At the DFT (r2SCAN) level, ScZnGa (P-6m2) shows a hydrostatic bulk modulus of 88.5 GPa.

According to DFT (r2SCAN), rhombohedral Mg2GaVO6 (R3) has a hydrostatic bulk modulus of 94.7 GPa.

According to r²SCAN+U, cubic NaWO3 has a hydrostatic bulk modulus of 206 GPa.

According to r²SCAN+rVV10, tetragonal La3YBi2 (P-4m2) has a hydrostatic bulk modulus of 51.0 GPa.

According to DFT (r2SCAN), trigonal ScZrAu2Zn2 (P-3m1) has a hydrostatic bulk modulus of 102 GPa.

According to DFT (r2SCAN), tetragonal Sn2OF2 (P42/nmc) has a hydrostatic bulk modulus of 34.9 GPa.

According to DFT (r2SCAN), Sr12InGa6 (Im-3) has a hydrostatic bulk modulus of 18.3 GPa.

According to r²SCAN+U, rhombohedral CoCr(BO3)2 (R-3) has a hydrostatic bulk modulus of 203 GPa.

At the DFT (r2SCAN) level, Sc5NCl8 (C2/m) shows a hydrostatic bulk modulus of 34.6 GPa.

According to DFT (r2SCAN), In6Ge2IrO8 (Fm-3m) has a hydrostatic bulk modulus of 123 GPa.

At the r²SCAN+rVV10 level, La6OsI10 (P-1) shows a hydrostatic bulk modulus of 16.6 GPa.